Computed values

Calculations on W₆₄Fe₁₈P₁₁N₇ glass with DFT-r2SCAN (remark: a learned potential made the glass; some cells are partly ordered; this method failed its lab check) yield a vibrational thermal conductivity at 300 K of 0.48 W/(m·K).
Calculations on Au₃TaPo₄ (P-43m, cubic) with r²SCAN with spin–orbit coupling yield a VB split-off energy of 0.99 eV, a spin-orbit-induced spin splitting in the valence band of 1 meV and a spin splitting ΔCB of 0.00 meV.
With DFT-r2SCAN, we obtain for Cr2Mn (I4/mmm) a shear modulus μ of 83.1 GPa, a Young's modulus E of 192 GPa, a Poisson's ratio σ of 0.15, a crystallographic density Dx of 6.35 g cm⁻³, a B of 91.4 GPa and a universal elastic anisotropy (AU) of 0.39.
Calculations on a (001)-oriented Ga₂Ca₅N₄ surface (Cmce, orthorhombic) (Ga termination above Ca) with DFT-r2SCAN yield a γ_surf of 1.0 J/m^2.
Calculations on the point defect F_O in NdOCl (neodymium oxide chloride) (P4/nmm, tetragonal) with r²SCAN with HSE06 band edges yield a ZPL position for hole capture by a center of charge 0 of 5.62 eV, a reorganisation energy λ for hole capture by a centre of charge 0 of 0.76 eV, an average vibrational quantum for hole capture by a center of charge 0 of 35 meV, a HR factor S, lower limit (h⁺ capture, charge state 0) of 21.9, a classical NMP hole-capture barrier (initial charge state 0) of 7.70 eV and a photoluminescence peak energy for radiative recombination of a valence-band hole with the defect in charge state 0 of 4.85 eV.
Calculations on Ta₃La in contact with HfO₂ with r²SCAN with HSE06 band edges (remark: a learned potential made the glass; doubtful) yield a Schottky barrier height for holes of 4.61 eV.
In the lab, Al0.5In0.5N (alloy, wurtzite, P63mc) shows an optical gap of 2.56 eV (film, sputtered on sapphire, degenerate n-type 10^20-10^21 cm-3, Burstein-Moss shifted). With G0W0 from r²SCAN, we obtain for InAlN2 (Pna21) a quasi-particle gap from single-shot GW of 3.11 eV.
With DFT-HSE06, we obtain for a random alloy of BaMo0.65W0.35O4 (I41/a) a calculated energy gap of 5.7 eV.
Calculations on the point defect W_La in La₄₀O₆₀ glass (at.%) (arithmetic mean over sites) with DFT-HSE06 (remark: this method failed its lab check; a learned potential made the glass) yield an E(3+/2+) - E_VBM of 3.18 eV, an E_CBM - E(3+/2+) of 1.60 eV, an E(2+/1+) - E_VBM of 3.30 eV, an E_CBM - E(2+/1+) of 1.47 eV, an E(1+/0) - E_VBM of 3.80 eV and an E_CBM - E(1+/0) of 0.97 eV.
Calculations on CdMg₅S₆ (C2/m, monoclinic) with DFT-r2SCAN yield a hull distance of 26 meV atom⁻¹, a cohesive energy per atom of 3.79 eV atom⁻¹ and a crystallographic density Dx of 3.26 g cm⁻³.
With DFT-r2SCAN, we obtain for In₂ZnRh (P6₃/mmc, hexagonal) a per-atom electron population of the occupied Rh(4d) states of 8.6, a Rh 4d-band center vs. EF (occupied states) of -2.56 eV, a per-atom electron population of the occupied Zn(3d) states of 10, a Zn 3d-band center vs. EF (occupied states) of -7.57 eV, a per-atom electron population of the occupied In(5s) states of 1.0 and an In 5s-band center vs. EF (occupied states) of -6.75 eV.
Calculations on SnIn₁₁Ba (C2/m, monoclinic) with DFT-r2SCAN yield a closest In–In contact distance of 3.06 Å, a shortest In–Sn bond length of 3.14 Å and a shortest Ba–Sn bond length of 3.82 Å.
Calculations on Cu2HgPbTe4 (I-42m) with DFT-HSE06 yield a V/N of 31 Å3/atom.
Calculations on a (110)-oriented CoFe₄ surface (I4/mmm, tetragonal) with DFT-r2SCAN yield a work function of 4.9 eV.
Calculations on largely disordered Ir₃Pb in contact with ZrO₂, with 4.5 O/nm² at the interface with DFT-r2SCAN (remark: a learned potential made the glass) yield a workfunction of the detached gate metal of 4.839 eV.
With r²SCAN+U and HSE06, we obtain for CrErO₄ (I4₁22, tetragonal) (remark: signs depend on the cell's orientation) a piezoelectric strain tensor component d14 of -2.5 pC/N.
Calculations on Au₆Sr₂Si₃ (R-3c, rhombohedral) with DFT-r2SCAN yield a crystallographic density Dx of 11.04 g cm⁻³, an energy above the convex hull of competing phases of 83 meV atom⁻¹, a cohesive energy per atom of 3.93 eV atom⁻¹ and a total DOS at the Fermi energy of 0.41 per eV per atom.
With DFT-r2SCAN, we obtain for CaLi₃P₂ (Immm, orthorhombic) a splitting of the top two valence bands of 0.13 eV.
Calculations on MoAmN₃ (C2/c, monoclinic) with DFT-r2SCAN yield a Fermi-level density of states g(EF) in the presence of SOC of 0.61 per eV per atom.
With r²SCAN with HSE06 band edges, we obtain for the point defect C_N in Zn₂GeSiN₄ (I-4, tetragonal) (host decomposition products as atomic reservoirs) a ΔHf (EF = E_VBM + Eg/2) of 2.70 eV.
Calculations on La5PtZn4 (P4/mmm) with DFT-r2SCAN yield a mean Bader effective charge QB of La of 1.21 e, a mean Bader effective charge QB of Pt of -1.72 e and a mean Bader effective charge QB of Zn of -1.09 e.
Calculations on NiVNb (Amm2, orthorhombic) with DFT-r2SCAN yield an absorption cross section per particle volume (C_abs/V) for a small sphere immersed in water, 400 to 700 nm of 10 μm²/μm³ and an absorption cross section per particle volume (C_abs/V) for a small sphere immersed in water, 700 to 1350 nm of 3.2 μm²/μm³.
With DFT-r2SCAN, we obtain for Zn₂Au₂La (I4/mmm, tetragonal) (remark: metallic, and in good metals electrons carry most of the heat) a B/G of 5.36, a longitudinal wave velocity of 3.32 km s⁻¹, a transverse sound velocity of 1.28 km s⁻¹, a mean sound velocity vm of 1.45 km s⁻¹, a Debye temp. of 157 K and a glass limit of κ_lat of 0.43 W/(m·K).
Calculations on Zn₃AuSc₂ (Fmmm, orthorhombic) with DFT-r2SCAN yield a density of states at the Fermi level of 0.46 per eV per atom.
Calculations on n-type carriers in Ta₃YO₉ (P2₁/m, monoclinic) with HSE06 with spin–orbit coupling yield a thermoelectric power (TEP) at 900 K with doping of 1e+18 per cubic centimetre of -729 uV/K, a thermoelectric power (TEP) at 900 K with doping of 1e+19 per cubic centimetre of -531 uV/K, a thermoelectric power (TEP) at 900 K with doping of 1e+20 per cubic centimetre of -335 uV/K and a thermoelectric power (TEP) at 900 K with doping of 1e+21 per cubic centimetre of -151 uV/K.
With DFT-r2SCAN, we obtain for InCu₄La₂Ge₃ (P-4m2, tetragonal) a V/N of 19 Å3/atom.
Calculations on ScTe5 (Cmcm) with r²SCAN+rVV10 yield an ε2^inter(3 eV) of 6.1 and an ε2^inter(5 eV) of 6.1.
With DFT-r2SCAN, we obtain for Zn₄Pt₅Co (P4/mmm, tetragonal) a V/N of 14 Å3/atom.
Calculations on ZnAgSrSi₂ (I-4m2, tetragonal) with SevenNet-l3i5 (machine-learned potential) yield a formation enthalpy of -0.3 eV atom⁻¹.
Calculations on MgBiRbTe₃ (P2₁/m, monoclinic) with r²SCAN+rVV10 yield an electron effective mass of 0.29 m0.
With a learned potential, quasi-harmonic to first order, on a structure that the potential relaxed and DFT didn't, we obtain for Ga₄Mg₇Ba₂K₂F₂₄ (Fd-3m, cubic) a direction-averaged linear CTE at 300 K (MLIP) of 21.5 ppm/°C, a thermodynamic Grüneisen parameter at 300 K computed with a machine-learned interatomic potential of 1.53, a thermal pressure coefficient at 300 K from a machine-learning potential of 4.12 MPa/K, an axial thermal expansivity along a at T = 300 K using a machine-learned force field of 21.5 ppm/°C, a coefficient of thermal expansion in the b direction at 300 K calculated with a machine learning interatomic potential of 21.5 ppm/°C and a thermal expansion coefficient along the c axis at 300 K from a machine-learned potential of 21.5 ppm/°C.
With r²SCAN's bands fitted to HSE06's (with spin-orbit coupling), we obtain for HfZnN₂ (P3m1, trigonal) an input bandgap (HSE06+SOC) of 3.31 eV.